DFT results

Within r2SCAN+rVV10, Cs2CuCrSe4 (Fddd) is found to have an electric field gradient (EFG) Vzz at selenium nuclei of -9.55 ×10²¹ V/m² and an electric field gradient asymmetry η at the selenium nucleus of 0.29. Within r2SCAN+rVV10, rhombohedral Tl4Pu3TiS8 (No. 166) is found to have an electric field gradient (EFG) Vzz at titanium nuclei of -6.94 ×10²¹ V/m², an electric field gradient asymmetry η at the titanium nucleus of 0.00, a Ti NQCC (absolute value) of 41.5 MHz and a highest Ti NQR frequency of 8.88 MHz. orthorhombic Hg2In2ClF (No. 26) was studied in r2SCAN+rVV10, where its electric field gradient (EFG) Vzz at chlorine nuclei equals 1.97 ×10²¹ V/m², its electric field gradient asymmetry η at the chlorine nucleus equals 0.53, its Cl NQCC (absolute value) equals 3.90 MHz, its highest Cl NQR frequency equals 2.04 MHz, its electric field gradient (EFG) Vzz at fluorine nuclei equals -4.90 ×10²¹ V/m² and its electric field gradient asymmetry η at the fluorine nucleus equals 0.13. tetragonal Hf2NbGe (No. 123) was studied in r2SCAN, where its electric field gradient (EFG) Vzz at hafnium nuclei equals 1.26 ×10²¹ V/m², its electric field gradient asymmetry η at the hafnium nucleus equals 0.00, its Hf NQCC (absolute value) equals 103 MHz, its highest Hf NQR frequency equals 22.0 MHz, its electric field gradient (EFG) Vzz at niobium nuclei equals 9.36 ×10²¹ V/m² and its electric field gradient asymmetry η at the niobium nucleus equals 0.00. Within r2SCAN+U, triclinic LiMo3O4(PO4)3 (No. 2) is found to have an electric field gradient (EFG) Vzz at lithium nuclei of 0.12 ×10²¹ V/m², an electric field gradient asymmetry η at the lithium nucleus of 0.63, a Li NQCC (absolute value) of 0.116 MHz and a highest Li NQR frequency of 0.062 MHz. Within r2SCAN, orthorhombic La3Rh4Ga2Si2 (No. 71) is found to have an electric field gradient (EFG) Vzz at gallium nuclei of 4.27 ×10²¹ V/m², an electric field gradient asymmetry η at the gallium nucleus of 0.60, a Ga NQCC (absolute value) of 17.6 MHz, a highest Ga NQR frequency of 9.33 MHz, an electric field gradient (EFG) Vzz at silicon nuclei of -2.21 ×10²¹ V/m² and an electric field gradient asymmetry η at the silicon nucleus of 0.16. Within r2SCAN, NbW8 (I4/mmm) is found to have an electric field gradient (EFG) Vzz at niobium nuclei of -1.54 ×10²¹ V/m², an electric field gradient asymmetry η at the niobium nucleus of 0.00, a Nb NQCC (absolute value) of 11.9 MHz and a highest Nb NQR frequency of 1.99 MHz. Within r2SCAN+rVV10, monoclinic AgSnTe3 (No. 12) is found to have an electric field gradient (EFG) Vzz at silver nuclei of 2.30 ×10²¹ V/m², an electric field gradient asymmetry η at the silver nucleus of 0.94, an electric field gradient (EFG) Vzz at tin nuclei of -11.9 ×10²¹ V/m² and an electric field gradient asymmetry η at the tin nucleus of 0.15. Within r2SCAN, hexagonal Y3Mn2C6 (No. 176) is found to have an electric field gradient (EFG) Vzz at yttrium nuclei of 0.76 ×10²¹ V/m² and an electric field gradient asymmetry η at the yttrium nucleus of 0.00. trigonal LiBaLaCl6 (No. 163) was studied in r2SCAN+rVV10, where its electric field gradient (EFG) Vzz at lithium nuclei equals -0.021 ×10²¹ V/m², its electric field gradient asymmetry η at the lithium nucleus equals 0.00, its Li NQCC (absolute value) equals 0.020 MHz, its highest Li NQR frequency equals 0.010 MHz, its electric field gradient (EFG) Vzz at barium nuclei equals -0.59 ×10²¹ V/m² and its electric field gradient asymmetry η at the barium nucleus equals 0.00. Within r2SCAN, orthorhombic YbPt2Si (No. 62) is found to have an electric field gradient (EFG) Vzz at silicon nuclei of 1.85 ×10²¹ V/m². orthorhombic Y3GaSn2 (No. 62) was studied in r2SCAN, where its electric field gradient (EFG) Vzz at gallium nuclei equals -6.32 ×10²¹ V/m², its electric field gradient asymmetry η at the gallium nucleus equals 0.41, its Ga NQCC (absolute value) equals 26.1 MHz and its highest Ga NQR frequency equals 13.4 MHz.